First-principles data

crystal & symmetry & system & method & result \\
\hline
RuAuZn$_{2}$ & Fm-3m, no. 225 & - & DFT-HSE06 & minimum optical phonon frequency ω$_{min}$ at the Γ point (imaginary modes negative) 146.1 1/cm \\
Nb3Mn7FeIn & P3m1 & - & DFT-r2SCAN & calculated E$_{g}$ 0.00 eV \\
MgZn3S3Te & P3m1 & +6.75% shear strain between [0001] and [1-100] & GLLB-SC & calculated E$_{g}$^dir 1.041 eV \\
Pd$_{2}$Si$_{3}$ & P6$_{3}$/mmc, no. 194 & - & HSEsol & V/N 15.3 Å3/atom \\